orthorhombic AsAuNa₂ (Cmcm, No. 63), start: r²SCAN, carriers: holes | G0W0@r²SCAN | G0W0 hole effective mass along the lightest direction: 0.12 m0 | G₀W₀ quasiparticle hole mass in the direction of largest mass: 3.84 m0 | assured hole density-of-states effective mass (G0W0): 0.85 m0 | G0W0 Fermi surface complexity factor for holes: 9.5 | assured p-type complexity factor calculated with G0W0: 2.1